{"compound": "Ca2MnPt4Si3", "space_group": "P-4m2, tetragonal", "method": "DFT-r2SCAN", "product of resistivity and electron mean free path along the least favourable axis [×10⁻¹⁶ Ω m²]": 91.0}
{"compound": "MgZr5Ru4", "space_group": "P4/mmm, tetragonal", "method": "DFT-r2SCAN", "product of resistivity and electron mean free path along the least favourable axis [×10⁻¹⁶ Ω m²]": 70.6}